According to r2SCAN, a vacancy of Cd next to a vacancy of Cd in zinc-blende CdTe in F-43m (remark: v_Cd–v_Cd can rearrange into a lower defect) has a binding energy (positive if they attract) (v_Cd(-2) + v_Cd(0) → v_Cd–v_Cd(-2)) of 0.54 eV and a binding energy (positive if they attract) (v_Cd(-2) + v_Cd(-1) → v_Cd–v_Cd(-3)) of -0.26 eV.

At the HSE06 level, the (F_O + Y_Hf) complex in tetragonal HfSiO4 in I4_1/amd, No. 141 (remark: the host may rearrange around F_O–Y_Hf(-2); the host may rearrange around F_O(-1)) shows a binding energy (positive if they attract) (F_O(-1) + Y_Hf(-1) → F_O–Y_Hf(-2)) of -0.11 eV.

According to HSE06, the (C_As + H_i) complex in gallium arsenide (GaAs) has a binding energy (positive if they attract) (Fermi level at the valence band's top) of 1.42 eV, a binding energy (positive if they attract) (Fermi level at mid-gap) of 1.42 eV, a binding energy (positive if they attract) (Fermi level at the conduction band's bottom) of 0.54 eV and a binding energy (positive if they attract) (between neutral defects) of 2.77 eV.

At the HSE06 level, the (Pt_Si + Sb_Si) complex in Si shows a binding energy (positive if they attract) (Fermi level at the valence band's top) of -0.23 eV, a binding energy (positive if they attract) (Fermi level at mid-gap) of 0.25 eV, a binding energy (positive if they attract) (Fermi level at the conduction band's bottom) of 0.71 eV and a binding energy (positive if they attract) (between neutral defects) of 0.82 eV.

According to HSE06, La on Hf's site next to La on Zr's site in HfZrO4 in Pc (an ordered alloy) has a binding energy (positive if they attract) (La_Hf(0) + La_Zr(0) → La_Hf–La_Zr(0)) of 0.80 eV and a binding energy (positive if they attract) (La_Hf(-1) + La_Zr(-1) → La_Hf–La_Zr(-2)) of -0.06 eV.

At the HSE06 level, the (Si_Al + V_Al) complex in α-Al2O3 (remark: Si_Al–v_Al can rearrange into a lower defect; v_Al can rearrange into a lower defect) shows a binding energy (positive if they attract) (Si_Al(+1) + v_Al(0) → Si_Al–v_Al(+1)) of 0.73 eV, a binding energy (positive if they attract) (Si_Al(+1) + v_Al(-1) → Si_Al–v_Al(0)) of 1.06 eV, a binding energy (positive if they attract) (Si_Al(+1) + v_Al(-2) → Si_Al–v_Al(-1)) of 1.37 eV and a binding energy (positive if they attract) (Si_Al(+1) + v_Al(-3) → Si_Al–v_Al(-2)) of 1.62 eV.

At the HSE06 level, S on N's site next to interstitial F in wurtzite GaN in P63mc (remark: F_i can rearrange into a lower defect) shows a binding energy (positive if they attract) (S_N(+1) + F_i(-1) → S_N–F_i(0)) of 0.61 eV.

According to PBE0, the (Zr_La + V_La) complex in A-type La2O3 (remark: the host may rearrange around Zr_La–v_La(0); the host may rearrange around v_La(-1)) has a binding energy (positive if they attract) (Zr_La(+1) + v_La(-1) → Zr_La–v_La(0)) of 0.94 eV.